| Crystal | Space group | Case | Functional | Intraband plasma frequency [eV] |
|---|---|---|---|---|
| MgPdSn | P$\bar{6}$2m | - | r2SCAN, from the optical spectrum | 5.05 |
| BaN2 | I4/mmm | - | r2SCAN+D3, from the optical spectrum | 5.13 |
| Na$_{2}$Li$_{3}$Hg$_{2}$Bi$_{5}$ | I4mm | - | r2SCAN+rVV10, from the optical spectrum | 6.82 |
| β-PtAl | - | - | r2SCAN, from the optical spectrum | 8.22 |
| CaScO$_{2}$ | I4$_{1}$/amd | - | r2SCAN, from the optical spectrum | 4.95 |
| NaMoO$_{3}$ | Pnma | - | r2SCAN, from the optical spectrum | 5.13 |
| YGeTe$_{4}$ | Cmcm | - | r2SCAN+D4, from the optical spectrum | 4.97 |
| Sc$_{2}$Rh$_{4}$IrP$_{2}$ | P4/mmm | wavelength: 450, thickness: 10 | PBEsol, from the optical spectrum | 3.80 |
| Mg$_{2}$Zr$_{2}$Se$_{2}$S$_{3}$ | P$\bar{3}$m1 | - | r2SCAN, from the optical spectrum | 3.36 |
| Pt$_{2}$AlSn$_{2}$ | P$\bar{4}$m2 | wavelength: 633, thickness: 10 | PBEsol, from the optical spectrum | 6.01 |
| Li$_{2}$ZnIn | F$\bar{4}$3m | - | r2SCAN+rVV10, from the optical spectrum | 7.14 |
| Li2PdPt | P-6m2 | wavelength: 633, thickness: 10 | r2SCAN, from the optical spectrum | 6.62 |